First-principles data

With r²SCAN+rVV10, we obtain for PdPS in P2/c a formation energy of -0.49 eV/atom.